DFT results

[r²SCAN+rVV10] In4SbAs3 (Pmn21): cell volume V = 474.6 Å³, number of formula units Z = 2
[r²SCAN+rVV10] Bi2FeTe5 (I4/mmm): cell volume V (16 atoms) = 493.9 Å³, volume per atom = 30.87 Å³
[MACE-MPA-0 (machine-learned potential)] SnGe4Se5 (Cm): cell volume V = 491.3 Å³, number of atoms in the cell = 20, volume per atom = 24.56 Å³
[PBEsol] ordered Al0.5In0.5P0.5As0.5 (Pm): cell volume V = 192.2 Å³, number of atoms in the cell = 8, volume per atom = 24.02 Å³
[r²SCAN+SOC] In5PSb4 (R3m): cell volume V (hexagonal axes) = 997.0 Å³, number of formula units Z = 3
[r²SCAN+rVV10] Sn2Pt2S6TeSe (Cm): cell volume V = 542.6 Å³, number of formula units Z = 2, volume per atom = 22.61 Å³
[PBEsol] ScCuAs2 (P4/nmm): cell volume V (Z = 2) = 130.6 Å³
[PET-OMat-S (machine-learned potential)] rocksalt ZrN (Fm-3m): cell volume V = 97.07 Å³, number of formula units Z = 4
[HISS] Pd3Ga (P63/mmc): cell volume V = 117.4 Å³, number of atoms in the cell = 8, volume per atom = 14.67 Å³
[PBE] Ta3W2Ge3B (P63/mcm): cell volume V = 269.1 Å³, number of atoms in the cell = 18, volume per atom = 14.95 Å³
[r²SCAN+U+rVV10] Rb3NaMnCl6 (R-3m): cell volume V (hexagonal axes) = 1020 Å³, number of formula units Z = 3, volume per atom = 30.92 Å³
[PBE] Cs2PdAs2 (Cmcm): cell volume V = 710.2 Å³, number of formula units Z = 4
[r2SCAN] Ba5Sb3H (I4/mcm): cell volume V (36 atoms) = 1390 Å³
[r2SCAN] Ag8Zn2Sn (C2/m): cell volume V (22 atoms) = 397.3 Å³, volume per atom = 18.06 Å³
[rVV10] Nb2O2IBr3 (P1): cell volume V = 194.5 Å³, number of formula units Z = 1
[HISS] Ge2CSi5 (I-4): cell volume V (Z = 2) = 277.5 Å³, volume per atom = 17.34 Å³
[r²SCAN+rVV10] C8H7N3 (P21/c): cell volume V = 657.4 Å³, number of formula units Z = 4
[r²SCAN+rVV10] C2H4N4O2S2 (P2_1/c): cell volume V (56 atoms) = 626.1 Å³, volume per atom = 11.18 Å³
[PET-MAD-S 1.6 (machine-learned potential)] In6P5Sb (C222): cell volume V = 650.1 Å³, number of formula units Z = 2
[MS2] ordered In0.25Ga0.75As (P-4m2): cell volume V (8 atoms) = 191.8 Å³
[optB88-vdW] Y2Ag2Se3S (Cm): cell volume V = 409.1 Å³, number of formula units Z = 2, volume per atom = 25.57 Å³
[r²SCAN+rVV10] CsTl6Bi2 (P4/mmm): cell volume V (9 atoms) = 310.4 Å³, volume per atom = 34.49 Å³
[PBE] VPtAl (F-43m): cell volume V = 204.1 Å³, number of formula units Z = 4
[r²SCAN+D4] trigonal Se (P3221) (remark: doubtful: it relaxed to a cell whose proportions differ from the given one's by over 8%): cell volume V (3 atoms) = 82.19 Å³, volume per atom = 27.40 Å³
[PBEsol] Hg5ZnSe3Te3 (P3m1): cell volume V = 368.0 Å³, number of formula units Z = 1, volume per atom = 30.66 Å³
[r2SCAN] ordered SnS1.25Te0.75 (R3m): cell volume V (hexagonal axes, 36 atoms) = 1004 Å³
[r2SCAN] CaNi3Ge2 (P6/mmm): cell volume V (Z = 1) = 89.16 Å³, volume per atom = 14.86 Å³
[r2SCAN] LiPbNO (R3m): cell volume V (hexagonal axes) = 175.4 Å³, number of atoms in the cell = 12
[r2SCAN] Rb3Lu(PO4)2 (P-3): cell volume V = 663.6 Å³, number of atoms in the cell = 42
[r2SCAN] Ag2In2Se3S (Pm): cell volume V = 220.0 Å³, number of formula units Z = 1
[r2SCAN] La3Rh4Ga2 (C2/m): cell volume V (Z = 2) = 380.0 Å³
[r²SCAN+U] GdZn7Ni12O31N (P1): cell volume V (Z = 1) = 518.4 Å³, volume per atom = 9.970 Å³